Computed values

r²SCAN gives Sc2Zr4Sn3N3 in C2/c a mean atoms-in-molecules (AIM) basin volume for Sc of 10.6 Å3, a mean atoms-in-molecules (AIM) basin volume for Zr of 14.7 Å3, a mean atoms-in-molecules (AIM) basin volume for Sn of 28.7 Å3 and a mean atoms-in-molecules (AIM) basin volume for N of 13.4 Å3.